r2SCAN+rVV10 gives K3AcAs2S8 (C2/c) a calculated minimum direct band gap of 2.14 eV and a bandgap calculated with spin–orbit coupling (SOC) of 1.97 eV. r2SCAN predicts that La₂AgAl₇ (P4̄m2, no. 115) has a mean Bader atomic volume of lanthanum of 23.8 Å3, a mean Bader atomic volume of silver of 26.1 Å3 and a mean Bader atomic volume of aluminum of 19.7 Å3.